rhenium beryllium silicide (Re$_2$BeSi$_3$) (No. 151)
functional: r2SCAN meta-GGA
total spin moment: 0.00 μB per formula unit

europium vanadium selenide (EuVSe$_4$) (No. 141)
functional: LAK
remark: another spin order may be lower
total spin moment: 6.00 μB per formula unit

scandium tungsten oxide (ScWO$_4$) (No. 2)
functional: HSE06+D3
total spin moment: 0.00 μB per formula unit

strontium tin sulfide (Sr$_2$SnS$_4$) (No. 40)
functional: r2SCAN meta-GGA
total spin moment: 0.00 μB per formula unit

Ta$_2$NbC$_2$P (No. 194)
functional: r2SCAN meta-GGA
total spin moment: 0.00 μB per formula unit

NbIr$_2$Fe intermetallic (No. 63)
functional: DFT (PBEsol)
remark: another spin order may be lower
total spin moment: 0.67 μB per formula unit

VSnS2Se2 (P3m1)
functional: PBE+D3(BJ)
remark: another spin order may be lower
total spin moment: 1.04 μB per formula unit

barium ytterbium uranium oxide (Ba$_2$YbUO$_6$) (No. 2)
functional: r2SCAN+U
total spin moment: 0.00 μB per formula unit

RbNpSbO6 (Imma)
functional: r2SCAN meta-GGA
total spin moment: 0.00 μB per formula unit

Ca2Pt2O5 (P21/c)
functional: r2SCAN meta-GGA
total spin moment: 0.00 μB per formula unit

silver vanadium fluoride (Ag$_3$V$_2$F$_{14}$) (No. 143)
functional: r2SCAN+U
remark: the magnetic order is undecided
total spin moment: 1.00 μB per formula unit

rubidium copper iron fluoride (RbCuFeF$_7$) (No. 8)
functional: r2SCAN+U
total spin moment: 0.00 μB per formula unit

hafnium nickel antimonide (Hf$_5$NiSb$_3$) (No. 193)
functional: r2SCAN+rVV10
total spin moment: 0.00 μB per formula unit

calcium bismuth sulfide (CaBi$_2$S$_4$) (No. 122)
functional: r2SCAN+rVV10
total spin moment: 0.00 μB per formula unit

BaCuF6 (R-3m)
functional: DFT-LDA
remark: doubtful: the run may have ended in a false, metastable or unconverged electronic or spin state
total spin moment: 0.00 μB per formula unit

titanium chromium nitride (Ti$_4$CrN$_5$) (No. 166)
functional: DFT (PBE)
remark: another spin order may be lower
total spin moment: 2.08 μB per formula unit

molybdenum iron carbide (Mo$_2$Fe$_{21}$C$_6$) (No. 225)
functional: r2SCAN meta-GGA
total spin moment: 43.27 μB per formula unit

HfMnIrRh (F-43m)
functional: DFT-LDA
total spin moment: 4.73 μB per formula unit

MoTc$_2$Ga intermetallic (No. 131)
functional: r2SCAN meta-GGA
total spin moment: 0.00 μB per formula unit

vanadium fluoride (VF$_3$) (No. 221)
functional: r2SCAN+rVV10
total spin moment: 2.0 μB per formula unit

cadmium osmium fluoride (CdOsF$_6$) (No. 148)
functional: v2-sregTM
remark: other calculations of this phase find no net moment
total spin moment: 2.00 μB per formula unit

BiCu23GaAs7S32 (P-42m)
functional: r2SCANh
total spin moment: 0.00 μB per formula unit

BaNi$_2$Cu$_2$Au$_2$ZnSn$_2$ (No. 65)
functional: r2SCAN meta-GGA
total spin moment: 0.00 μB per formula unit

barium thorium tin oxide (Ba$_2$ThSnO$_6$) (No. 12)
functional: r2SCAN+rVV10
total spin moment: 0.00 μB per formula unit